When trigonal KNaCmF6 (P-3, #147) is calculated with r2SCAN shifted to the HSE06 gap, the calculated blueshift of the absorption onset from the bandgap is 0.12 eV, the optical absorption edge at 10 μm⁻¹ (direct transitions only) is 2.25 eV, the direct-transition absorption coefficient α(589 nm) is 0.00 per μm and the ideal solar cell efficiency for a 0.5 μm thick absorber with direct absorption only is 16.7 %.
When hexagonal Ba2Bi2Mn2O (P6_3/mmc, #194) is calculated with r2SCAN+rVV10 shifted to the HSE06 gap, the calculated blueshift of the absorption onset from the bandgap is 0.30 eV, the optical absorption edge at 10 μm⁻¹ (direct transitions only) is 1.83 eV, the direct-transition absorption coefficient α(589 nm) is 26 per μm and the ideal solar cell efficiency for a 0.5 μm thick absorber with direct absorption only is 23.8 %.
We ran r2SCAN+rVV10 shifted to the HSE06 gap on Tl3Ce2USe6 (C2/m) and found that its calculated blueshift of the absorption onset from the bandgap is 0.00 eV, its optical absorption edge at 10 μm⁻¹ (direct transitions only) is 1.58 eV, its direct-transition absorption coefficient α(589 nm) is 5.2 per μm and its ideal solar cell efficiency for a 0.5 μm thick absorber with direct absorption only is 31.4 %.
We ran r2SCAN shifted to the HSE06 gap on FeAsP (P2/m) and found that its calculated blueshift of the absorption onset from the bandgap is 0.56 eV, its optical absorption edge at 10 μm⁻¹ (direct transitions only) is 2.13 eV, its direct-transition absorption coefficient α(589 nm) is 8.9 per μm and its ideal solar cell efficiency for a 0.5 μm thick absorber with direct absorption only is 16.9 %.
We ran r2SCAN+rVV10 shifted to the HSE06 gap on monoclinic C6H8CuIN2 (P2_1/c, #14) and found that its calculated blueshift of the absorption onset from the bandgap is 0.55 eV, its optical absorption edge at 10 μm⁻¹ (direct transitions only) is 3.02 eV, its direct-transition absorption coefficient α(589 nm) is 0.00 per μm and its ideal solar cell efficiency for a 0.5 μm thick absorber with direct absorption only is 11.2 %.
We ran r2SCAN shifted to the HSE06 gap on monoclinic CsF4Zn (C2/c, #15) and found that its calculated blueshift of the absorption onset from the bandgap is 0.02 eV, its optical absorption edge at 10 μm⁻¹ (direct transitions only) is 1.94 eV and its ideal solar cell efficiency for a 0.5 μm thick absorber with direct absorption only is 25.3 %.
When monoclinic NiPtSn2Zr2 (Pm, #6) is calculated with r2SCAN shifted to the HSE06 gap, the calculated blueshift of the absorption onset from the bandgap is 0.77 eV, the optical absorption edge at 10 μm⁻¹ (direct transitions only) is 1.71 eV, the direct-transition absorption coefficient α(589 nm) is 40 per μm and the ideal solar cell efficiency for a 0.5 μm thick absorber with direct absorption only is 11.2 %.
When triclinic O9P3Ru (P-1, #2) is calculated with r2SCAN shifted to the HSE06 gap, the calculated blueshift of the absorption onset from the bandgap is 0.26 eV, the optical absorption edge at 10 μm⁻¹ (direct transitions only) is 3.80 eV, the direct-transition absorption coefficient α(589 nm) is 0.00 per μm and the ideal solar cell efficiency for a 0.5 μm thick absorber with direct absorption only is 3.9 %.
We ran r2SCAN+U+rVV10 shifted to the HSE06 gap on monoclinic CrI6Mg2 (C2/m, #12) and found that its calculated blueshift of the absorption onset from the bandgap is 0.11 eV, its optical absorption edge at 10 μm⁻¹ (direct transitions only) is 4.12 eV, its direct-transition absorption coefficient α(589 nm) is 0.00 per μm and its ideal solar cell efficiency for a 0.5 μm thick absorber with direct absorption only is 8.5 %.
When AuSc2NpO8 (C2/m) is calculated with r2SCAN shifted to the HSE06 gap, the calculated blueshift of the absorption onset from the bandgap is 0.42 eV, the optical absorption edge at 10 μm⁻¹ (direct transitions only) is 3.57 eV, the direct-transition absorption coefficient α(589 nm) is 0.00 per μm and the ideal solar cell efficiency for a 0.5 μm thick absorber with direct absorption only is 6.4 %.
We ran r2SCAN+U shifted to the HSE06 gap on triclinic CoCrO6Pa (P-1, #2) and found that its calculated blueshift of the absorption onset from the bandgap is 0.13 eV, its optical absorption edge at 10 μm⁻¹ (direct transitions only) is 2.98 eV, its direct-transition absorption coefficient α(589 nm) is 0.00 per μm and its ideal solar cell efficiency for a 0.5 μm thick absorber with direct absorption only is 16.6 %.
We ran r2SCAN+rVV10 shifted to the HSE06 gap on C13H4F5N (P-1) and found that its calculated blueshift of the absorption onset from the bandgap is 0.00 eV, its optical absorption edge at 10 μm⁻¹ (direct transitions only) is 2.68 eV, its direct-transition absorption coefficient α(589 nm) is 0.00 per μm and its ideal solar cell efficiency for a 0.5 μm thick absorber with direct absorption only is 10.4 %.